DFT results

[MACE-MPA-0 (machine-learned potential)] Ta4CuGa (space group I422), neutral Ta-on-Ga antisite, 24-atom cell, from the pure elements: formation enthalpy = 2.1 eV
[r2SCAN+D3(BJ)] BeCdSn2P4 (space group I-4): harmonic average of the effective mass of holes over crystal directions = 0.216 m0
[r2SCAN+U] ScWO4 (space group Cmmm): C44 = 76.3 GPa, C55 = 141 GPa, C66 = 43.0 GPa
[r2SCAN meta-GGA] BaMnP2S8 (space group P-3): mean net atomic charge of Ba from Bader analysis = 1.56 e, mean net atomic charge of Mn from Bader analysis = 1.34 e, mean net atomic charge of P from Bader analysis = 1.51 e, mean net atomic charge of S from Bader analysis = -0.74 e
[WC] MgIn2Se4 (space group I-42m), +1.6% biaxial strain in the (110) plane: frequency of the lowest Γ-point optical mode (negative values denote imaginary frequencies) = 61.67 cm^-1
[r2SCAN+rVV10] RbTl2ZnCl5 (space group I4/mcm): mean energy of the filled zinc 3d states measured from the valence band edge = -5.88 eV, Cl 3p electron count per atom (filled states) = 5.6, mean energy of the filled chlorine 3p states measured from the valence band edge = -2.06 eV
[HSE06 hybrid DFT] PbCrPuO6 (space group P-31c): calculated lowest direct bandgap = 1.76 eV
[r2SCAN meta-GGA] InTiSe2 (space group R3m): In 5s electron count per atom (filled states) = 1.6, In 5s-band center vs. EF (occupied states) = -4.22 eV, In 5p electron count per atom (filled states) = 1.3, Ti 3d electron count per atom (filled states) = 2.8, Ti 3d-band center vs. EF (occupied states) = -3.00 eV, Se 4p electron count per atom (filled states) = 4.5